When Ba3Y4O9 (space group No. 155) is calculated with r2SCAN, the energy of formation is -3.46 eV/atom. We ran LDA on MgMoCl6 (space group R-3) (remark: doubtful: it includes the strain energy of another functional's geometry) and found that its energy of formation is -1.40 eV/atom. We ran r2SCAN+U on SrGeMoO5 (space group C2/c) and found that its energy of formation is -2.42 eV/atom. We ran r2SCAN on TiFe2Pd8 (space group No. 12) and found that its energy of formation is -0.31 eV/atom. We ran r2SCAN on Ba2(TeO2)(TeO3) (space group No. 6) and found that its energy of formation is -2.02 eV/atom. We ran r2SCAN on BaY2O4 (barium yttrium oxide) (space group No. 227) and found that its energy of formation is -3.56 eV/atom. When SrIrZn2Ga (space group P4/mmm) is calculated with r2SCAN, the energy of formation is -0.45 eV/atom. When K2YF6 (space group No. 189) is calculated with r2SCAN, the energy of formation is -3.31 eV/atom. When Mn3Al4Si2 (space group C2) is calculated with r2SCAN, the energy of formation is -0.21 eV/atom. When Cs2CdBr4 (space group Pnma) is calculated with r2SCAN, the energy of formation is -1.65 eV/atom. We ran PBEsol on NbRuGe (space group P-6m2) and found that its energy of formation is -0.43 eV/atom. When La2YCd3 (space group P-3m1) is calculated with SCAN (remark: doubtful: it includes the strain energy of another functional's geometry), the energy of formation is -0.43 eV/atom. We ran r2SCAN+rVV10 on RbErSeS (space group No. 160) and found that its energy of formation is -2.10 eV/atom. When cubic boron antimonide is calculated with r2SCAN+rVV10, the energy of formation is 0.30 eV/atom. We ran r2SCAN on Sc2TaPd9 (space group No. 123) and found that its energy of formation is -0.77 eV/atom. We ran r2SCAN+rVV10 on CHKN2 (monopotassium cyanamide) (space group No. 19) and found that its energy of formation is -0.41 eV/atom. We ran r2SCAN+D3 on Ba3P3O10Cl (space group Pca21) and found that its energy of formation is -2.98 eV/atom. We ran RPA@r2SCAN on Ti2V2CN3 (space group No. 44) and found that its energy of formation is -1.24 eV/atom. We ran r2SCAN on NbCuSn (space group No. 194) and found that its energy of formation is 0.01 eV/atom. We ran r2SCAN+rVV10 on C18H8Cl4O2 (space group No. 15) and found that its energy of formation is -0.08 eV/atom. When Zr2Ir2GaAl (space group No. 187) is calculated with LDA (remark: doubtful: it includes the strain energy of another functional's geometry), the energy of formation is -0.77 eV/atom. When W4Ir5Ga (space group No. 123) is calculated with r2SCAN, the energy of formation is -0.33 eV/atom. When PbSnSeTe (space group No. 166) is calculated with PET-OMat-S (machine-learned potential), the energy of formation is -0.42 eV/atom. We ran r2SCAN+rVV10 on Cs3AgHg2Cl8 (space group No. 164) and found that its energy of formation is -1.48 eV/atom.